First-principles data

ScPd3Sn (Cmcm); DFT-r2SCAN; wavelength at the reflectance minimum 400 nm; R at the reflectance dip 40 %
DyNiIn2 (Cmcm); DFT-r2SCAN; wavelength at the reflectance minimum 460 nm; R at the reflectance dip 46 %
LiAcAgGe2 (I-4m2); DFT-r2SCAN; wavelength at the reflectance minimum 540 nm; R at the reflectance dip 40 %
Y2AuIn (Fm-3m); DFT-r2SCAN; wavelength at the reflectance minimum 610 nm; R at the reflectance dip 44 %